PbHgSe$_{2}$ (R3m)
functional: LDA
volume of the conventional unit cell (hexagonal axes, 12 atoms): 343.3 Å³